Computed values

crystal  space group  theory  remark  result
Na₂Ge₃O₆  R3̄, rhombohedral  r²SCAN  -  total magnetic moment 0.00 μB per formula unit
Co3InN  Pm-3m  HSE06  -  total spin moment 3.01 μB/formula unit
cubic Mn3Ga  Fm-3m  PBE  not the ground state  net moment m per formula unit 3.40 μ_B
Gd₅Ni₃  P6₃/mcm, hexagonal  PBE  -  total magnetic moment 0.00 μB per formula unit
TiCO₃  P2₁, monoclinic  r2SCAN+U+rVV10  -  net magnetic moment 0.00 μB/formula unit
Cs₂MgBr₄  I4/mmm, tetragonal  r²SCAN  -  total magnetic moment 0.00 μB per formula unit
O2F2  C2  PBE0  -  net magnetic moment 0.00 μB/formula unit
GdBrCl  P6₃mc, hexagonal  r2SCAN+rVV10  the magnetic order is undecided  magnetic moment 8.00 μB/formula unit
Ti₂MoPb  P4/mmm, tetragonal  r²SCAN  -  total magnetic moment 0.00 μB per formula unit
DyYV₂O₈  I4̄m2, tetragonal  PBEsol+SOC  another spin order may be lower  magnetic moment 4.91 μB per formula unit
antiperovskite Gd₃AlC  -  LDA  other calculations of this phase find no net moment  magnetic moment 21.25 μB/formula unit
Nb₂Co₃Sn₂  R3m, rhombohedral  r²SCAN  -  total magnetic moment 2.99 μB per formula unit